First-principles data

1. C18H12N2S2 in P-1: rVV10 volume of the unit cell 354.1 Å³, number of formula units Z 1
2. α-tin in Fd-3m: LDA unit cell volume 268.8 Å³, number of atoms in the cell 8
3. tetragonal CdGeRb<sub>2</sub>Te<sub>4</sub> in I-42m: MACE-MPA-0 (machine-learned potential) unit-cell volume 614.7 Å³, number of formula units Z 2
4. rhombohedral silver chromium diselenide (AgCrSe<sub>2</sub>) in R3m: PBEsol unit cell volume (hexagonal axes) 242.9 Å³, number of atoms in the cell 12
5. hexagonal CuSn in P6/mmm: vdW-DF-cx volume of the conventional unit cell 114.0 Å³, number of atoms in the cell 6
6. hexagonal Al<sub>3</sub>C<sub>4</sub>Ti<sub>2</sub> in P6<sub>3</sub>/mmc: PBEsol cell volume V (Z = 2) 191.5 Å³
7. Bi3SbW2O12 in Cm: PET-OMAD-S (machine-learned potential) unit cell volume 487.8 Å³, number of formula units Z 2
8. monoclinic Cs<sub>2</sub>OTe<sub>2</sub> in Cc: r2SCAN+rVV10 unit-cell volume (20 atoms) 815.4 Å³, volume per atom 40.77 Å³
9. UWC2 in Pnma: r2SCAN cell volume V 199.9 Å³, number of atoms in the cell 16
10. rhombohedral CoNi<sub>4</sub>Pd<sub>2</sub> in R3m: MACE-MPA-0 (machine-learned potential) cell volume V (hexagonal axes) 260.6 Å³, number of formula units Z 3, volume per atom 12.41 Å³
11. MnFe7B4 in Cmm2: PBEsol unit-cell volume (Z = 2) 206.2 Å³
12. rhombohedral Cl<sub>6</sub>CrInK<sub>2</sub> in R-3m: r2SCAN+U unit cell volume (hexagonal axes) 899.7 Å³, number of atoms in the cell 30
13. tetragonal BiMnO<sub>6</sub>Rh in P4<sub>2</sub>nm: r2SCAN+U unit cell volume (18 atoms) 204.3 Å³
14. cubic molybdenum trifluoride (MoF<sub>3</sub>) in Pm-3m: SCAN+rVV10 cell volume 68.77 Å³, number of atoms in the cell 4
15. BiSnSe in R3m: r2SCAN+rVV10 volume of the conventional unit cell (hexagonal axes, Z = 6) 560.0 Å³, volume per atom 31.11 Å³
16. tetragonal AlMg<sub>2</sub>Rh<sub>4</sub>Sn in P4/mmm: r2SCAN unit cell volume 117.1 Å³, number of formula units Z 1
17. CsKCd2BiSb in P3m1: r2SCAN+rVV10 cell volume (Z = 1) 225.2 Å³
18. MgGa2O4 in I4/mmm: r2SCAN+rVV10 unit cell volume 144.7 Å³, number of formula units Z 2, volume per atom 10.33 Å³
19. orthorhombic HSe<sub>2</sub>Y in Pmn2<sub>1</sub>: r2SCAN+rVV10 unit cell volume (8 atoms) 193.0 Å³
20. hexagonal B<sub>2</sub>Mg<sub>2</sub>O<sub>4</sub>Ti<sub>3</sub> in P-6m2: r2SCAN unit cell volume 101.2 Å³, number of atoms in the cell 11, volume per atom 9.200 Å³
21. tetragonal Ni<sub>3</sub>Pt in I4/mmm: r2SCAN+rVV10 unit-cell volume 187.9 Å³, number of atoms in the cell 16
22. hexagonal C<sub>2</sub>MoO<sub>2</sub>Ti<sub>2</sub> in P6<sub>3</sub>/mmc: r2SCAN conventional cell volume 154.0 Å³, number of formula units Z 2
23. monoclinic In<sub>8</sub>MnSc<sub>7</sub>Se<sub>16</sub> in C2/m: HSEsol conventional cell volume 1554 Å³, number of formula units Z 2, volume per atom 24.28 Å³
24. tetragonal NiPdRu<sub>2</sub>Sn<sub>4</sub>Ta<sub>4</sub> in I-4: PBEsol conventional cell volume (Z = 2) 453.3 Å³, volume per atom 18.89 Å³